formula; space group; system; theory; remark; result
MoW3; Immm; -; GGA-PBEsol; -; volume per atom 16 Å3/atom
MoY3O7; C2221, orthorhombic; -; r2SCAN+U; -; formation energy from the elements -3.4 eV atom⁻¹
Ga2AsP(112) [zincblende (110)] on top of La2Si2O7(011); -; -; r2SCAN+rVV10 with HSE06 band edges; -; "valence band offset (Ga2AsP relative to La2Si2O7) 2.77 eV; conduction band offset (Ga2AsP relative to La2Si2O7) -2.42 eV"
PdAcSi3; I4mm, tetragonal; -; r²SCAN; -; absorptive part ε_2 of the interband dielectric function averaged from 800 to 2500 nm 25
HgSiSb2; I-42d, tetragonal; -; HSE06+D3; -; net magnetization 0.0 Bohr magnetons per atom
NbTaHf2C4; P2/m, monoclinic; -; r²SCAN; -; volume per atom 12 Å3/atom
AlGaMgTe4; I-4, tetragonal; conduction electrons; HSE06+SOC; -; "thermopower at 300 K for a doping level of 1e+18 cm⁻³ -361 uV/K; thermopower at 300 K for a doping level of 1e+19 cm⁻³ -176 uV/K; thermopower at 300 K for a doping level of 1e+20 cm⁻³ -54 uV/K"
EuNiO2H2Cl2; P3m1, trigonal; -; r2SCAN+U+rVV10; -; "μ_0M 0.50 T; degree of spin polarisation at the Fermi energy 100 %"
Y11NaC6; P3m1, trigonal; -; r²SCAN; the magnetic order is undecided; net magnetization 0.1 Bohr magnetons per atom
FeMnZr2; Fm-3m, cubic; -; r²SCAN; -; "real part of the dielectric constant at a wavelength of 633 nm 1.2; imaginary part of the dielectric function at 633 nm 13"
ScLaSe3; Pnma, orthorhombic; -; r2SCAN+rVV10 shifted to the HSE06 gap; -; "RI at 589 nm (along a) 3.43; b-axis refractive index at 589 nm 3.73; real part of the refractive index for E ∥ c at 589 nm 3.54"
Mn7C; R-3; -; r²SCAN; -; calculated band gap 0.0 eV
Zn2CaSb2; P-3m1, trigonal; -; r2SCAN+rVV10; -; "ρ 5.49 g/cm^3; decomposition energy (negative if stable) -39 meV/atom; cohesive energy E_c 2.79 eV atom⁻¹"
ordered Ba2.5Sr1.5Au; Ibam, orthorhombic; -; r²SCAN; -; net magnetization 0.0 Bohr magnetons per atom
ordered CdSe0.2S0.8; R3m, rhombohedral; -; HSE06+SOC; -; "S_a (undoped, 900 K) -537 uV/K; intrinsic Seebeck coefficient along the c axis at 900 K -995 uV/K"
Al4Sr3O9; P-1, triclinic; at 300 K; r²SCAN; -; "phonon frequency at which cumulative κ_lat reaches 50% of the total 48 cm^-1; phonon frequency at which cumulative κ_lat reaches 90% of the total 164 cm^-1"
Ti6C; P-31m; -; r2SCAN+SOC; -; mean density of states in a window of roughly ±0.2 eV centred on E_F 0.743 states/eV per atom
ErSeI; Pmmn, orthorhombic; at 300 K; r2SCAN+rVV10; -; "median phonon group velocity (heat-carrying modes, κ_max direction) 1.3 km s⁻¹; median lifetime of heat-carrying phonons along the direction of highest thermal conductivity 14 ps"
CdHgTeS; R3m, rhombohedral; -; HSE06+D3; -; calculated band gap 0.4 eV
Mo2WNbC2; P21, monoclinic; -; r²SCAN; -; mean density of states in a window of roughly ±0.4 eV centred on E_F 0.474 states/eV per atom
post-perovskite IrNaO3; -; -; r²SCAN; -; "Ir 5d PDOS per atom integrated over occupied states 6.4; mean energy of the filled iridium 5d states measured from the Fermi level -4.15 eV; O 2p PDOS per atom integrated over occupied states 4.9; mean energy of the filled oxygen 2p states measured from the Fermi level -4.18 eV"
BaPd(010) deposited on α-W(110); -; -; r2SCAN+rVV10; -; "work of separation 1.91 J/m²; shortest distance across the interface 2.56 Å; work function of BaPd minus that of W -2.79 eV"
RhMg2H5; P4/nmm, tetragonal; -; r²SCAN; -; "electron density-of-states effective mass 0.95 m_0; 300 K effective density of conduction-band states N_C 2.3e+19 cm^-3; energy offset of the second conduction band from the first 0.00 eV; hole mass 2.6 m_0; m*_DOS,h 4.6 m_0; effective density of states in the valence band at 300 K 2.5e+20 cm^-3"
NiFeHfO5; P-1; -; r2SCAN+U; -; "maximum on-site magnetic moment 3.83 μB; μ_0M 0.00 T; energy by which FM order is favored over the best competing order -72.1 meV per magnetic atom"